Calculations on In4NP2Bi in Pmm2, no. 25 with PBEsol yield a formation energy of 0.1 eV/atom.
With r2SCAN, we obtain for Al2Pt4Nb3 in C2/m, no. 12 a nearest neighbours (Pt–Al) of 2.52 Å and a nearest neighbours (Nb–Nb) of 2.67 Å.
Calculations on CoAg7F12 in P-1, no. 2 with r2SCAN+U yield a gap slope with pressure of 30.9 meV/GPa, a calculated gap slope with log volume of -1.40 eV, a calculated least direct gap slope with log volume of -1.20 eV, a log moment slope with log volume of -0.24 and a hydrostatic bulk modulus of 45.5 GPa.
Calculations on Cd2ZnTe2Se in Cmc21 with r2SCAN+rVV10 yield a rms displacement at 298 K (Te, a) of 0.119 Å, a rms displacement at 298 K (Te, b) of 0.125 Å, a rms displacement at 298 K (Te, c) of 0.128 Å, a rms displacement at 298 K (Se, a) of 0.124 Å, a rms displacement at 298 K (Se, b) of 0.115 Å and a rms displacement at 298 K (Se, c) of 0.113 Å.
With r2SCAN, we obtain for W7Ta in R-3m, no. 166 a mean Bader charge (Ta) of 0.75 e and a mean Bader charge (W) of -0.11 e.
With HSE06, we obtain for a neutral Ti vacancy (site 3 of 3) in Ti5MoZn4 in P4/mmm (40-atom cell) a density of states within about 0.4 eV of the Fermi level of 0.577 states/eV per atom.
With PET-MAD-S 1.6 (machine-learned potential), we obtain for Re6Ta5Si in Cmmm, no. 65 a shear modulus (Hill average) of 113.4 GPa, a Young's modulus (Hill average) of 288.2 GPa, a highest zone-centre vibration of the computed cell of 232.7 cm⁻¹, a Poisson's ratio (Hill average) of 0.271, a longitudinal speed of sound in a polycrystal of 4.462 km/s and a transverse speed of sound in a polycrystal of 2.503 km/s.
With r2SCAN+U, we obtain for Co3NiMgO8 in R-3m, no. 166 an elastic constant (C11) of 279 GPa, an elastic constant (C12) of 105 GPa, an elastic constant (C13) of 47.2 GPa, an elastic constant (C33) of 131 GPa, an elastic constant (C44) of 43.8 GPa and an elastic constant (C14) of 5.2 GPa.